PET-OMat-S (machine-learned potential) run on BaPd3Ge (Imma) finished: unit cell volume (20 atoms) = 449.5 Å³
DFT (PBE) run on Yb4Ir7Sb6 (Im-3m) finished: unit cell volume = 675.2 Å³, number of atoms in the cell = 34
PET-OMAD-S (machine-learned potential) run on ordered Mo0.75W0.25Pt2 (C2/m) finished: unit cell volume (24 atoms) = 357.3 Å³, volume per atom = 14.89 Å³
DFT (PBEsol) run on Rb2NaZrOF5 (I4mm) finished: unit cell volume (Z = 2) = 322.7 Å³
MACE-MPA-0 (machine-learned potential) run on Hf2WGa3 (R-3m) finished: unit cell volume (hexagonal axes) = 304.7 Å³, number of atoms in the cell = 18
r2SCAN+D4 run on MgCu2 (Fd-3m) finished: unit cell volume (Z = 8) = 332.9 Å³
DFT (PBEsol) run on CoNiAl2 (R3m) finished: unit cell volume (hexagonal axes) = 150.6 Å³, number of atoms in the cell = 12
DFT (r2SCAN) run on Sm3WO7 (C222_1) finished: unit cell volume (Z = 4) = 614.2 Å³, volume per atom = 13.96 Å³
DFT (PBEsol) run on Mg2SiGeO6 (C2/m) finished: unit cell volume = 173.4 Å³, number of atoms in the cell = 20
DFT (r2SCAN) run on ZrZn2Sb (I-4m2) finished: unit cell volume (Z = 2) = 148.5 Å³, volume per atom = 18.56 Å³
PET-OMat-S (machine-learned potential) run on RhCu (R-3m) finished: unit cell volume (hexagonal axes) = 79.00 Å³, number of atoms in the cell = 6, volume per atom = 13.17 Å³
hybrid DFT (HSE06) run on VO2F (Imma) finished: unit cell volume (16 atoms) = 195.8 Å³
DFT (PBE) run on La3Ti2N3O4 (I-4m2) finished: unit cell volume (Z = 2) = 326.5 Å³
AM05 run on B2 YAu (Pm-3m) finished: unit cell volume (Z = 1) = 44.11 Å³, volume per atom = 22.05 Å³
BEEF-vdW run on CdZn3Se3Te (P3m1) finished: unit cell volume = 217.1 Å³, number of formula units Z = 1
DFT (PBEsol) run on ordered In0.5Al0.5Sb (P3m1) finished: unit cell volume (4 atoms) = 127.4 Å³
SevenNet-0 (machine-learned potential) run on Hf2Ti3VIn2C2 (Fmmm) finished: unit cell volume (40 atoms) = 638.8 Å³, volume per atom = 15.97 Å³
DFT (PBEsol) run on Ta2MoH2 (C2) finished: unit cell volume = 111.5 Å³, number of atoms in the cell = 10, volume per atom = 11.15 Å³
DFT (r2SCAN) run on TaPd6Cu5 (Cmmm) finished: unit cell volume (24 atoms) = 329.3 Å³
DFT (PBEsol) run on GeSb2Te4 (R-3m) finished: unit cell volume (hexagonal axes, 21 atoms) = 606.4 Å³
r2SCAN+rVV10 run on CsY18N18 (P4/mmm) finished: unit cell volume (37 atoms) = 626.0 Å³
DFT (PBE) run on Ca(N3)2 (Fddd) finished: unit cell volume (Z = 8) = 769.4 Å³
MACE-MPA-0 (machine-learned potential) run on BaCaMnO4 (I4mm) finished: unit cell volume (14 atoms) = 196.9 Å³, volume per atom = 14.06 Å³
rVV10 run on C4H8N2Te4 (C2/m) finished: unit cell volume = 593.9 Å³, number of atoms in the cell = 36
HSE06+D3 run on TiSnPtS4Se2 (Cm) finished: unit cell volume = 386.1 Å³, number of atoms in the cell = 18
DFT (r2SCAN) run on Mg2Zn5 (Ibam) finished: unit cell volume (28 atoms) = 452.5 Å³
PET-OMat-S (machine-learned potential) run on HfNb2RuN4 (P3m1) finished: unit cell volume (Z = 1) = 89.90 Å³
DFT (PBEsol) run on Ti2CO (P4/mmm) finished: unit cell volume = 38.51 Å³, number of formula units Z = 1
optB88-vdW run on W5Se2 (I4/mmm) finished: unit cell volume = 252.4 Å³, number of formula units Z = 2, volume per atom = 18.03 Å³
r2SCAN+D3(BJ) run on Cs3BS2O (Pm) finished: unit cell volume = 637.6 Å³, number of atoms in the cell = 14
DFT (PBE) run on rock-salt YAs (Fm-3m) finished: unit cell volume = 197.4 Å³, number of atoms in the cell = 8
DFT (r2SCAN) run on BaSrSn (F-43m) finished: unit cell volume = 558.0 Å³, number of formula units Z = 4